Calculated properties

Compound  Symmetry  Theory  Result
AuAgRb$_{2}$Cl$_{6}$  I4/mmm  r²SCAN+rVV10  mean Bader charge (Rb) 0.89 e; mean Bader charge (Ag) 0.71 e; mean Bader charge (Au) 0.78 e; mean Bader charge (Cl) -0.55 e
Re$_{3}$S$_{4}$Cl  P2$_{1}$/c  r2SCAN meta-GGA  mean Bader charge (Re) 1.02 e; mean Bader charge (S) -0.62 e; mean Bader charge (Cl) -0.56 e
RbK2LaF6  R3  r2SCAN meta-GGA  mean Bader charge (Rb) 0.91 e; mean Bader charge (K) 0.89 e; mean Bader charge (La) 2.31 e; mean Bader charge (F) -0.83 e
PuTlLiCl$_{6}$  P$\bar{3}$1c  r²SCAN+U  mean Bader charge (Li) 0.92 e; mean Bader charge (Tl) 0.82 e; mean Bader charge (Pu) 2.30 e; mean Bader charge (Cl) -0.67 e
RuMnAs$_{2}$  Pmn2$_{1}$  r2SCAN meta-GGA  mean Bader charge (Mn) 0.87 e; mean Bader charge (Ru) -0.05 e; mean Bader charge (As) -0.41 e
TiMn$_{3}$S$_{6}$  R3  r2SCAN meta-GGA  mean Bader charge (Mn) 1.34 e; mean Bader charge (Ti) 1.85 e; mean Bader charge (S) -0.98 e
Mg$_{2}$Tl$_{3}$Cl$_{7}$  Cmmm  r²SCAN+rVV10  mean Bader charge (Tl) 0.78 e; mean Bader charge (Mg) 1.74 e; mean Bader charge (Cl) -0.83 e
Cs3MoF8  Cmc21  r²SCAN+U  mean Bader charge (Cs) 0.93 e; mean Bader charge (Mo) 2.98 e; mean Bader charge (F) -0.72 e
MnYO$_{4}$  I4$_{1}$/amd  r²SCAN+U  mean Bader charge (Y) 2.31 e; mean Bader charge (Mn) 2.01 e; mean Bader charge (O) -1.08 e
ScZnLa$_{2}$S$_{5}$  Cmc2$_{1}$  r2SCAN meta-GGA  mean Bader charge (La) 1.84 e; mean Bader charge (Zn) 0.91 e; mean Bader charge (Sc) 1.78 e; mean Bader charge (S) -1.27 e
C13H10BrNO  P-1  r²SCAN+rVV10  mean Bader charge (C) 0.11 e; mean Bader charge (H) 0.12 e; mean Bader charge (O) -1.24 e; mean Bader charge (N) -1.32 e; mean Bader charge (Br) -0.09 e
CaCeC$_{2}$O$_{6}$F  C2/c  r²SCAN+U  mean Bader charge (Ca) 1.67 e; mean Bader charge (Ce) 2.34 e; mean Bader charge (C) 2.38 e; mean Bader charge (O) -1.33 e; mean Bader charge (F) -0.79 e
Ga$_{2}$Mn$_{2}$S$_{5}$  P$\bar{3}$m1  r²SCAN+rVV10  mean Bader charge (Mn) 1.29 e; mean Bader charge (Ga) 1.30 e; mean Bader charge (S) -1.04 e
Ba$_{2}$Sb$_{2}$Se$_{5}$  P2$_{1}$  r²SCAN+rVV10  mean Bader charge (Ba) 1.49 e; mean Bader charge (Sb) 0.86 e; mean Bader charge (Se) -0.94 e
AlGa$_{2}$Sc$_{3}$  Cmmm  r2SCAN meta-GGA  mean Bader charge (Sc) 1.34 e; mean Bader charge (Ga) -1.44 e; mean Bader charge (Al) -1.13 e
BiCu$_{6}$Pd$_{12}$  R$\bar{3}$  r2SCAN meta-GGA  mean Bader charge (Pd) -0.19 e; mean Bader charge (Cu) 0.26 e; mean Bader charge (Bi) 0.74 e
Np$_{3}$ThRb$_{3}$Se$_{8}$  C2/m  r²SCAN+rVV10  mean Bader charge (Rb) 0.81 e; mean Bader charge (Th) 2.22 e; mean Bader charge (Np) 1.80 e; mean Bader charge (Se) -1.25 e
Ag$_{2}$Ir$_{4}$B$_{3}$  Amm2  r2SCAN meta-GGA  mean Bader charge (Ir) -0.27 e; mean Bader charge (Ag) 0.11 e; mean Bader charge (B) 0.28 e
ErPO$_{4}$  I4$_{1}$/amd  r2SCAN meta-GGA  mean Bader charge (Er) 2.31 e; mean Bader charge (P) 3.89 e; mean Bader charge (O) -1.55 e
Ga$_{2}$Pd$_{2}$Ir  Cmmm  r2SCAN meta-GGA  mean Bader charge (Ir) -0.91 e; mean Bader charge (Pd) -0.36 e; mean Bader charge (Ga) 0.81 e
C$_{9}$H$_{8}$OS  P2$_{1}$2$_{1}$2$_{1}$  r²SCAN+rVV10  mean Bader charge (O) -1.34 e; mean Bader charge (S) 1.33 e
Sn$_{3}$Te$_{2}$S  Immm  r²SCAN+rVV10  mean Bader charge (Sn) 0.80 e; mean Bader charge (Te) -0.69 e; mean Bader charge (S) -1.02 e
Rh$_{6}$NiV  I4/mmm  r2SCAN meta-GGA  mean Bader charge (V) 1.29 e; mean Bader charge (Ni) -0.08 e; mean Bader charge (Rh) -0.20 e
SnFe$_{2}$MnN  P4/mmm  r2SCAN meta-GGA  mean Bader charge (Mn) 0.78 e; mean Bader charge (Fe) 0.55 e; mean Bader charge (Sn) -0.31 e; mean Bader charge (N) -1.57 e
MgAcON  Pca2$_{1}$  r2SCAN meta-GGA  mean Bader charge (Mg) 1.71 e; mean Bader charge (Ac) 1.99 e; mean Bader charge (O) -1.67 e; mean Bader charge (N) -2.02 e
HfCu2Zn  P63/mmc  r2SCAN meta-GGA  mean Bader charge (Hf) 1.64 e; mean Bader charge (Cu) -0.77 e; mean Bader charge (Zn) -0.09 e
RhCoY$_{4}$  C2/c  r2SCAN meta-GGA  mean Bader charge (Y) 1.26 e; mean Bader charge (Co) -2.23 e; mean Bader charge (Rh) -2.79 e
Ni4GeVO8  I-4m2  r²SCAN+U  mean Bader charge (Ni) 1.35 e; mean Bader charge (Ge) 2.42 e; mean Bader charge (V) 2.13 e; mean Bader charge (O) -1.24 e
Tl2HgUI6  P1  r²SCAN+U  mean Bader charge (Tl) 0.63 e; mean Bader charge (Hg) 0.01 e; mean Bader charge (U) 2.03 e; mean Bader charge (I) -0.55 e
NiTiO3  P1  r²SCAN+U  mean Bader charge (Ni) 1.36 e; mean Bader charge (Ti) 2.36 e; mean Bader charge (O) -1.24 e
Pt$_{3}$FeLa$_{2}$Ge$_{4}$  P$\bar{4}$m2  r2SCAN meta-GGA  mean Bader charge (La) 1.64 e; mean Bader charge (Fe) 0.29 e; mean Bader charge (Pt) -1.25 e; mean Bader charge (Ge) 0.05 e
C15H11I2MnN3  C2/c  r²SCAN+rVV10  mean Bader charge (Mn) 1.32 e; mean Bader charge (C) 0.20 e; mean Bader charge (N) -1.36 e; mean Bader charge (H) 0.09 e; mean Bader charge (I) -0.65 e